DFT results

compound & space group & method & result \\
\hline
tetragonal yttrium cobalt phosphide (YCo2P2) & P4/nmm & SevenNet-0 (machine-learned potential) & unit-cell volume (Z = 2) 139.6 Å³ \\
BaSr2O3 & Immm & DFT (r2SCAN) & unit-cell volume (Z = 2) 224.2 Å³ \\
tetragonal rubidium lutetium fluoride (RbLuF4) & P4/mbm & DFT (r2SCAN) & unit-cell volume 227.6 Å³; number of formula units Z 2 \\
cubic strontium hexaboride (SrB6) & Pm-3m & DFT-PBE & unit-cell volume 73.85 Å³; number of atoms in the cell 7 \\
hexagonal titanium platinum germanide (TiPtGe) & P-6m2 & DFT-PBEsol & unit-cell volume 45.21 Å³; number of atoms in the cell 3 \\
monoclinic NaIBr2 & C2/m & DFT-PBEsol & unit-cell volume (Z = 2) 296.9 Å³ \\
orthorhombic calcium iridate (CaIrO3) & Cmcm & DFT (r2SCAN) & unit-cell volume 227.8 Å³; number of formula units Z 4 \\
monoclinic Ru2NiCu intermetallic & Cm & DFT (LDA) & unit-cell volume 95.73 Å³; number of formula units Z 2 \\
monoclinic magnesium hafnium phosphide (MgHf3P4) & P2/c & DFT (r2SCAN) & unit-cell volume (16 atoms) 289.6 Å³ \\
orthorhombic francium platinum oxide (FrPtO2) & Cmcm & hybrid DFT (HSE06) & unit-cell volume 422.8 Å³; number of atoms in the cell 16 \\
monoclinic ordered Mg0.375Zn0.25Cd0.375Te & Pm & PET-OMat-S (machine-learned potential) & unit-cell volume 542.7 Å³; number of atoms in the cell 16 \\
rhombohedral SrAlB2O6 & R-3 & DFT (LDA) & unit-cell volume (hexagonal axes, 30 atoms) 310.6 Å³; volume per atom 10.35 Å³ \\